{"compound": "rhombohedral Sb2Se3", "space_group": "R-3m", "method": "DFT-LDA", "volume of the unit cell (hexagonal axes, 15 atoms) [Å³]": 383.7}
{"compound": "Ru₂Al₄Si", "space_group": "Pnma, orthorhombic", "method": "r2SCAN meta-GGA", "volume of the unit cell [Å³]": 427.0, "number of atoms in the cell": 28}
{"compound": "Ga₃Al₂N₂Sb₃", "space_group": "Cm, monoclinic", "method": "r2SCAN meta-GGA", "volume of the unit cell (20 atoms) [Å³]": 402.6, "volume per atom [Å³]": 20.13}
{"compound": "Hg₆S₄SeTe", "space_group": "Cm, monoclinic", "method": "DFT (PBEsol)", "volume of the unit cell [Å³]": 655.6, "number of atoms in the cell": 24}
{"compound": "MgPt2Si2", "space_group": "C2/m", "method": "r2SCAN+SOC", "volume of the unit cell (Z = 2) [Å³]": 164.3}
{"compound": "Lu4SiS3", "space_group": "I4/mmm", "method": "r2SCAN+rVV10", "volume of the unit cell (16 atoms) [Å³]": 321.4}
{"compound": "Pd2Au", "space_group": "C2/c", "method": "EAM (force field)", "volume of the unit cell (Z = 4) [Å³]": 186.3}
{"compound": "C₁₀H₁₆N₂O₃Se₄", "space_group": "C2/c, monoclinic", "method": "HSE06+D3(BJ)", "volume of the unit cell (140 atoms) [Å³]": 1560}
{"compound": "La₃Cu₂Zn₄", "space_group": "C2/m, monoclinic", "method": "HSE06 hybrid DFT", "volume of the unit cell (18 atoms) [Å³]": 403.6}
{"compound": "Ni₁₁Ge₂Te₄", "space_group": "P4mm, tetragonal", "method": "rVV10", "volume of the unit cell [Å³]": 271.4, "number of formula units Z": 1}
{"compound": "LaB₂C₄", "space_group": "Cc, monoclinic", "method": "DFT (PBEsol)", "volume of the unit cell [Å³]": 331.2, "number of atoms in the cell": 28}
{"compound": "As₂Se₃", "space_group": "Cc, monoclinic", "method": "r2SCAN+D4", "volume of the unit cell (Z = 4) [Å³]": 579.6}